When BaPtHgGa2 (I-4m2, no. 119) is calculated with PET-OMat-S (machine-learned potential), the formation energy is -0.5 eV per atom.
We ran SevenNet-0 (machine-learned potential) on Ag2HgPbSe4 (Pmn21, no. 31) and found that its formation energy is -0.2 eV per atom.
We ran r²SCAN on Mg4Zn3 (P63/m, no. 176) and found that its formation energy is 0.0 eV per atom.
When Pb2AuBr6 (P21/c) is calculated with r2SCAN+rVV10, the formation energy is -0.7 eV per atom.
We ran r2SCAN+rVV10 on Ni5PtTe12 (C2/m, no. 12) and found that its formation energy is -0.3 eV per atom.
When ordered In0.75Ga0.25PO4 (C2, no. 5) is calculated with r²SCAN, the formation energy is -2.0 eV per atom.
We ran AM05 on ordered Cr4In0.5Ga0.5 (P4/m, no. 83) ((1+1) SL) (remark: not the ground state; doubtful: it includes the strain energy of another functional's geometry) and found that its formation energy is 0.2 eV per atom.
When Sc2ZrO (P63/mmc, no. 194) is calculated with LDA, the formation energy is -1.8 eV per atom.
We ran r²SCAN on InB3O6 (Ibam, no. 72) and found that its formation energy is -2.3 eV per atom.
We ran r²SCAN on Ba4PdAu2 (C2/m, no. 12) and found that its formation energy is -0.6 eV per atom.
When Ca3Hf2Ge (P21/m, no. 11) is calculated with r²SCAN, the formation energy is -0.3 eV per atom.
We ran r²SCAN on La5Si2B8 (P4/mbm, no. 127) and found that its formation energy is -0.6 eV per atom.
When PbLa2Nb2O9 (I4/mmm, no. 139) is calculated with vdW-DF-C09 (remark: doubtful: it includes the strain energy of another functional's geometry), the formation energy is -3.1 eV per atom.
We ran r²SCAN on Rb4TlLa3O8 (R-3m, no. 166) and found that its formation energy is -2.4 eV per atom.
When W3MoSe2S6 (P3m1) is calculated with r2SCAN+rVV10, the formation energy is -0.8 eV per atom.
We ran r²SCAN on Hf4NiIr (I422, no. 97) and found that its formation energy is -0.5 eV per atom.
When K2CdBr2F2 (I4/mmm, no. 139) is calculated with r2SCAN+rVV10, the formation energy is -2.2 eV per atom.
When MgNiP (P-6m2, no. 187) is calculated with GAM, the formation energy is -0.2 eV per atom.
When MgMnRu4Ga2 (P4/mmm, no. 123) is calculated with PET-OMat-S (machine-learned potential), the formation energy is -0.2 eV per atom.
We ran r2SCAN+rVV10 on hexaiodobenzene (P21/c, no. 14) and found that its formation energy is 0.5 eV per atom.
We ran r²SCAN on Cr4GeC2S (P-6m2) and found that its formation energy is -0.2 eV per atom.
We ran LAK on wolframite indium niobate (remark: doubtful: it includes the strain energy of another functional's geometry) and found that its formation energy is -2.6 eV per atom.
When Ba8IrAg2 (C2/m, no. 12) is calculated with r2SCAN+rVV10, the formation energy is -0.1 eV per atom.
We ran r2SCAN+rVV10 on wurtzite BP (P63mc) and found that its formation energy is -0.5 eV per atom. As measured, BP (cubic, F-43m) has a formation enthalpy of -27.6 kcal/mol (298 K).
We ran r²SCAN on WMnNi14 (P4/mmm, no. 123) and found that its formation energy is 0.0 eV per atom.